Calculated properties

crystal; symmetry; method; electron λ_mfp(300 K) [nm]
HfCu2Si2; #139; phonons alone in PBEsol, at 300 K; 12.3
CaMg2Pd; #63; phonons alone in PBEsol, at 300 K; 13.7
SrZnSi; #194; phonons alone in PBEsol, at 300 K; 9.3
ScTa2C3; #164; phonons alone in PBEsol, at 300 K; 6.6